First-principles data

- Pn-3m Ag2O(110) on P3221 SiO2(01-11): r2SCAN+rVV10 work of separation 1.60 J/m², shortest distance across 1.61 Å, interface dipole -1.34 eV
- TiAl3(112) (I4/mmm)/LaBO3(100) (Pnma) stack: r2SCAN+rVV10 (remark: this method failed a lab check: work of separation) work of separation 1.12 J/m²
- CaBr2(010) (Pnnm)/SnTe(100) (Fm-3m) stack: r2SCAN+rVV10 work of separation 0.29 J/m², shortest distance across 2.98 Å, interface dipole 0.97 eV
- Y(0001) bonded to Ti2N(101): r2SCAN+rVV10 work of separation 2.74 J/m², work of adhesion (at most twice the metal's surface energy) 2.42 J/m², contact angle 0 degrees, spacing 2.04 Å